Calculated properties

We ran optB86b-vdW on Mg2SbN (R-3m, rhombohedral) and found that its conventional cell volume (hexagonal axes) is 201.1 Å³ and its number of formula units Z is 3. We ran DFT-PBEsol on HfZrTi2Ni4Si4 (Cm, monoclinic) and found that its unit cell volume is 342.6 Å³ and its number of formula units Z is 2. We ran DFT-PBEsol on ZrSi (P6_3/mmc, hexagonal) and found that its volume of the unit cell (4 atoms) is 95.70 Å³. When TiCoBi (F-43m, cubic) is calculated with WC, the volume of the conventional unit cell (Z = 4) is 211.4 Å³ and the volume per atom is 17.62 Å³. When V2W4Mo (P1, triclinic) is calculated with DFT-r2SCAN, the unit cell volume (Z = 2) is 211.1 Å³. When Sr2AuGe (P4/mmm, tetragonal) is calculated with DFT-r2SCAN, the unit-cell volume (4 atoms) is 111.8 Å³. We ran r²SCAN+rVV10 on FeNi2Bi (Amm2) and found that its volume of the unit cell (Z = 12) is 795.4 Å³. We ran DFT-r2SCAN on Sc3Mg12Si (P2_1/m, monoclinic) and found that its unit cell volume is 717.1 Å³, its number of formula units Z is 2 and its volume per atom is 22.41 Å³.